Calculations on K2NpPuTe4 in P2/m with r²SCAN+rVV10 yield a magnetisation μ<sub>0M</sub> of 0.35 T.

Calculations on FeGa<sub>2</sub>Se<sub>4</sub> in I-4 with DFT (r2SCAN) yield a 16 component of the elastic stiffness tensor in Voigt notation of 6.5 GPa.

Calculations on CaMg2AsP in P3m1 with DFT (r2SCAN) yield an effective mass of electrons of 0.42 m_e.

Calculations on the (101) facet of Ba<sub>5</sub>Mg<sub>4</sub>In<sub>4</sub> in C2/m (9.4 Å thick layer) with r²SCAN+SOC (remark: doubtful: it includes the strain energy of another functional's geometry) yield a surface formation energy of 0.47 J/m^2.

Calculations on AgTcBr<sub>5</sub> in C2/c with r²SCAN+rVV10 yield an E_above_hull of 90 meV/atom, a cohesive energy of the solid of 2.91 eV/atom and a density of 4.79 g/cm3.

With DFT (r2SCAN), we obtain for NiPu<sub>2</sub>O<sub>8</sub> in C2/m a m<sub>e</sub>* along b of 1.6 m_e, a m<sub>e</sub>* at 8° from [101] of 1.8 m_e and a m<sub>e</sub>* at 25° from [10−1] of 3.3 m_e.

With DFT (r2SCAN), we obtain for ordered MgSn<sub>0.5</sub>Si<sub>0.5</sub>N<sub>2</sub> in I-42m a largest component of the Pockels tensor of 1.12 pm/V, a max. electro-optic FOM (n³r) of 12.0 pm/V and a highest n³r normalized by the relative permittivity in the field direction of 1.35 pm/V.

Calculations on BaIr<sub>2</sub>Zn in R-3m with DFT (r2SCAN) yield an unscreened plasma energy of the conduction electrons of 2.46 eV, a smallest eigenvalue of the unscreened plasma frequency tensor of 1.16 eV, an energy of the lowest-lying plasmon of 6.36 eV, a solar absorptance of an opaque sample of 47 %, a visible light transmittance of a 10 nm film of 39 % and a hyperbolic window width of 0.18 eV.

With hybrid DFT (HSE06), we obtain for Li<sub>2</sub>PdNpO<sub>6</sub> in R3 a calculated minimum direct energy gap of 2.63 eV.

Calculations on p-type carriers in SrAl<sub>2</sub>Ge<sub>2</sub>O<sub>8</sub> in P-3 with r²SCAN with spin–orbit coupling (remark: The holes are so heavy that they may hop rather than move in bands, which the calculation assumes) yield a peak thermoelectric power factor per relaxation time at room temperature of 6.7 ×10¹⁰ W/(m K² s), a peak thermoelectric power factor per relaxation time at 600 K of 7.0 ×10¹⁰ W/(m K² s) and a peak thermoelectric power factor per relaxation time at 900 K of 9.1 ×10¹⁰ W/(m K² s).

Calculations on Al7P3As2Sb2 in R3m with DFT (PBEsol) yield a compression modulus of 70 GPa.

Calculations on Pd<sub>4</sub>AgS in C2/c with DFT (r2SCAN) yield a ρλ along the worst axis of 17.1 ×10⁻¹⁶ Ω m².

With hybrid DFT (HSE06), we obtain for an O vacancy (V<sub>O</sub>) in SrZn<sub>2</sub>(AsO<sub>4</sub>)<sub>2</sub> in P2<sub>1</sub>/c (atomic position 4e: 0.06, 0.63, 0.62) (remark: further charges may be stable) a (+2/0) level relative to the valence band maximum of 1.89 eV and a (+2/0) level's depth below the conduction band minimum of 3.19 eV.

With Stillinger-Weber (force field), we obtain for Hg<sub>3</sub>SSe<sub>2</sub> in Cmc2<sub>1</sub> (remark: without LO-TO splitting) a highest-frequency Γ mode without LO–TO splitting of 338 1/cm.

Calculations on YMgAlGe<sub>2</sub> in P3m1 with DFT (r2SCAN) yield a shear modulus of elasticity of 52.2 GPa, a Young's modulus of 126 GPa, a Poisson's coefficient ν of 0.21, a density of 4.36 g/cm3, a bulk modulus of 71.6 GPa and a universal elastic anisotropy (A<sub>U</sub>) of 0.08.

With DFT (r2SCAN), we obtain for BiZr<sub>3</sub>F<sub>15</sub> in P-1 a number of electrons in occupied 2p states per F atom of 5.6 and an occupied F 2p band center relative to the valence band maximum of -2.40 eV.

With hybrid DFT (HSE06), we obtain for Na<sub>3</sub>Ni<sub>2</sub>FeO<sub>6</sub> in C2/m a calculated minimum direct energy gap of 2.22 eV.

With DFT (r2SCAN), we obtain for La2Pd5Zn2 in P4/mmm an average Bader volume of La of 20.2 Å^3, an average Bader volume of Pd of 19.8 Å^3 and an average Bader volume of Zn of 15.3 Å^3.

With DFT (r2SCAN), we obtain for RbTe<sub>2</sub>O<sub>6</sub> in Fd-3m a real dielectric function ε<sub>1</sub>(633 nm) of -0.46 and an imaginary dielectric function ε<sub>2</sub>(633 nm) of 0.75.

Calculations on Rb3NaCe2Te6 in C2/m with r²SCAN+rVV10 yield a calculated minimum direct energy gap of 0.88 eV and a calculated electronic band gap E<sub>g</sub> with SOC included of 0.70 eV.

Calculations on HfAu6Al in C2/m with DFT (r2SCAN) yield a Bader partial charge averaged over Hf sites of 1.94 e, a Bader partial charge averaged over Au sites of -0.60 e and a Bader partial charge averaged over Al sites of 1.68 e.

With DFT (r2SCAN), we obtain for Sn2AsP in Amm2 a nearest-neighbour Sn–P distance of 2.61 Å and a nearest-neighbour Sn–As distance of 2.70 Å.

With DFT (r2SCAN), we obtain for NaSnVO5 in C2/c a number of electrons in occupied 5s states per Sn atom of 0.6, an occupied Sn 5s band center relative to the valence band maximum of -6.42 eV, a number of electrons in occupied 5p states per Sn atom of 0.8, an occupied Sn 5p band center relative to the valence band maximum of -3.93 eV, a number of electrons in occupied 3d states per V atom of 2.9 and an occupied V 3d band center relative to the valence band maximum of -3.45 eV.

With DFT (r2SCAN), we obtain for Ca<sub>5</sub>Pd<sub>4</sub>Ag in P4/mmm a nearest-neighbour Ca–Pd distance of 3.02 Å and a nearest-neighbour Ca–Ag distance of 3.20 Å.

Calculations on a W<sub>0.75</sub>Mo<sub>0.25</sub>S<sub>2</sub>/PtS<sub>2</sub> van der Waals heterostructure with HSE06 with r²SCAN's spin-orbit shift yield a calculated band gap of PtS<sub>2</sub> of 2.62 eV and a calculated band gap of W0.75Mo0.25S2 of 2.05 eV.

With DFT (PBEsol), we obtain for Sc substituting for Sn in cubic BaSnO3 in Pm-3m (1 in 8) an a of 4.128 Å, a doped-site bond distance d<sub>avg</sub>, averaged over the 6 nearest neighbours of 2.091 Å and a lattice volume change on a per-atom basis of 0.440 %.

With DFT (PBEsol), we obtain for ordered Cs<sub>2.5</sub>K<sub>0.5</sub>Sb<sub>0.5</sub>As<sub>0.5</sub> in P-6m2 (1/1 SL) an average volume per atom of 48.2 Å3/atom.

Calculations on La<sub>2</sub>IrPd<sub>3</sub>As<sub>4</sub> in P-4m2 with DFT (r2SCAN) yield a nearest-neighbour Pd–As distance of 2.49 Å, a nearest-neighbour Ir–As distance of 2.55 Å and a nearest-neighbour La–Ir distance of 3.32 Å.

With r²SCAN+rVV10, we obtain for GaSnSe in R-3m a reflectance trough wavelength of 460 nm and a dip reflectance of 30 %.

Calculations on BaCu<sub>9</sub>Ge<sub>4</sub> in I4/mcm with DFT (r2SCAN) (remark: metallic, and in good metals electrons carry most of the heat) yield a Pugh's ductility index (B/G) of 1.89, a longitudinal wave velocity of 4.91 km s⁻¹, a shear sound velocity of 2.73 km s⁻¹, a mean acoustic wave velocity of 3.04 km s⁻¹, a θ<sub>Debye</sub> of 370 K and a minimum phonon thermal conductivity of 0.96 W/m-K.

With hybrid DFT (HSE06), we obtain for CdPb3Te4 in Pmm2 an average volume per atom of 33.7 Å3/atom.

With NEVPT2, we obtain for ZnHfO<sub>3</sub> in R-3 a Ni²⁺ ³A_2 → ³T_2 transition energy of 0.895 eV, a position of the ³A_2(³F) → ³T_1(³F) band of Ni²⁺ of 1.53 eV and an E(³T_1(P)) of Ni²⁺ of 3.17 eV.